Simulation summary

When ZrCoP (Pnma) is calculated with DFT-r2SCAN, the volume of the conventional unit cell (12 atoms) is 165.5 Å³.
When BaAlGe (I4$_{1}$md) is calculated with DFT-PBEsol, the volume of the conventional unit cell is 324.7 Å³, the number of atoms in the cell is 12 and the volume per atom is 27.06 Å³.
We ran MACE-MPA-0 (machine-learned potential) on Cu2HgGeS2Te2 (Fmm2) and found that its volume of the conventional unit cell is 803.0 Å³ and its number of formula units Z is 4.
When NaZnAs (P4/nmm) is calculated with DFT-r2SCAN, the volume of the conventional unit cell is 121.0 Å³ and the number of atoms in the cell is 6.
We ran DFT-PBEsol on RbAsTe$_{2}$ (P4/mbm) and found that its volume of the conventional unit cell (Z = 2) is 271.4 Å³ and its volume per atom is 33.92 Å³.
We ran PET-OMat-S (machine-learned potential) on Au$_{2}$InAlTe$_{4}$ (I$\bar{4}$2m) and found that its volume of the conventional unit cell (16 atoms) is 523.3 Å³.
We ran PET-OMat-S (machine-learned potential) on V5Ge3 (P63/mcm) and found that its volume of the conventional unit cell (16 atoms) is 225.6 Å³.
When MgZnGe2P4 (I-4) is calculated with optPBE-vdW, the volume of the conventional unit cell is 348.4 Å³ and the number of formula units Z is 2.
When NbMoRuC (P$\bar{6}$m2) is calculated with HSEsol, the volume of the conventional unit cell is 102.7 Å³ and the number of atoms in the cell is 8.
When In$_{2}$Se$_{2}$S (R3m) is calculated with r2SCAN+rVV10, the volume of the conventional unit cell (hexagonal axes) is 394.2 Å³ and the number of formula units Z is 3.
When Ge$_{3}$Te$_{2}$I$_{2}$ (R$\bar{3}$m) is calculated with r2SCAN+rVV10, the volume of the conventional unit cell (hexagonal axes) is 633.8 Å³ and the number of atoms in the cell is 21.
We ran r2SCAN+rVV10 on Bi4Te5Se (C2/m) and found that its volume of the conventional unit cell is 702.4 Å³, its number of formula units Z is 2 and its volume per atom is 35.12 Å³.
When CaRh$_{6}$Si$_{3}$Sb (P$\bar{6}$m2) is calculated with DFT-r2SCAN, the volume of the conventional unit cell (Z = 1) is 169.3 Å³.
When rutile MgF$_{2}$ (P4$_{2}$/mnm) is calculated with DFT-PBE, the volume of the conventional unit cell is 68.26 Å³ and the number of atoms in the cell is 6.
When InAlP$_{2}$ (P$\bar{4}$m2) is calculated with DFT-PBE, the volume of the conventional unit cell is 93.71 Å³ and the number of formula units Z is 1.
When ZrNbSe4 (C2/m) is calculated with r2SCAN+rVV10, the volume of the conventional unit cell is 283.9 Å³, the number of formula units Z is 2 and the volume per atom is 23.66 Å³.
We ran DFT-r2SCAN on LaYAl2O6 (Imm2) and found that its volume of the conventional unit cell is 210.7 Å³ and its number of formula units Z is 2.
We ran r2SCAN+rVV10 on Rb$_{4}$LaU$_{3}$Te$_{8}$ (R$\bar{3}$m) and found that its volume of the conventional unit cell (hexagonal axes, 48 atoms) is 1889 Å³ and its volume per atom is 39.36 Å³.
When InSb$_{2}$Se$_{4}$Br (C2/m) is calculated with DFT-PBEsol, the volume of the conventional unit cell is 861.4 Å³ and the number of atoms in the cell is 32.
We ran DFT-r2SCAN on RbScTe2 (R-3m) and found that its volume of the conventional unit cell (hexagonal axes, 12 atoms) is 411.8 Å³.
We ran r2SCAN+D4 on arsenolite (As4O6) (Fd-3m) and found that its volume of the conventional unit cell (Z = 8) is 1326 Å³ and its volume per atom is 16.58 Å³.
We ran r2SCAN+rVV10 on NaBe$_{2}$AlTe$_{4}$ (Pc) and found that its volume of the conventional unit cell is 440.0 Å³, its number of atoms in the cell is 16 and its volume per atom is 27.50 Å³.
When CsSnClI$_{2}$ (P4/mmm) is calculated with MACE-MPA-0 (machine-learned potential), the volume of the conventional unit cell (5 atoms) is 223.2 Å³.
When NaCaAsO4 (Cmcm) is calculated with DFT-r2SCAN, the volume of the conventional unit cell (Z = 4) is 382.8 Å³.